When Bi2ReO6 (Aea2) is calculated with r2SCAN meta-GGA, the bulk resistivity times mean free path along the axis where the product is largest is 413 ×10⁻¹⁶ Ω m² and the charge-current spin polarization P_j is -5 %.